First-principles data

formula & symmetry & theory & result \\
\hline
tetragonal Cs6V2Br5F7 & P4/mmm & r2SCAN+U & volume of the conventional unit cell 534.4 Å³; number of atoms in the cell 20 \\
cubic InAs & F-43m & HSE06+D3 & unit cell volume (Z = 4) 218.6 Å³ \\
tetragonal Mg4RhCu & P4/mmm & SevenNet-l3i5 (machine-learned potential) & cell volume (Z = 1) 104.0 Å³ \\
rhombohedral KHf2ZrC2O2 & R-3m & r2SCAN & cell volume V (hexagonal axes) 323.0 Å³; number of formula units Z 3 \\
monoclinic Fr2BiCu3F11 & Cm & r2SCAN+U & volume of the unit cell (Z = 2) 579.4 Å³ \\
rhombohedral Ga4Al3SbAs6 & R3m & GFN1-xTB (tight binding) & volume of the conventional unit cell (hexagonal axes) 992.3 Å³; number of formula units Z 3; volume per atom 23.63 Å³ \\
ThAl & Cmcm & r2SCAN+rVV10 & cell volume V (Z = 4) 213.2 Å³ \\
TaNb3C2 & Pmc21 & PET-OMat-S (machine-learned potential) & cell volume 170.2 Å³; number of atoms in the cell 12 \\
NbZrTi2N4 & Pmm2 & SevenNet-l3i5 (machine-learned potential) & cell volume (Z = 1) 84.34 Å³ \\
cubic Ti2MoHg & Fm-3m & r2SCAN+rVV10 & unit cell volume (Z = 4) 266.1 Å³ \\
cubic SnSi3Ge4 & P-43m & GFN1-xTB (tight binding) & unit cell volume 192.6 Å³; number of formula units Z 1 \\
Ni6GeO8 & Fm-3m & r2SCAN+U & conventional cell volume 581.4 Å³; number of atoms in the cell 60; volume per atom 9.690 Å³ \\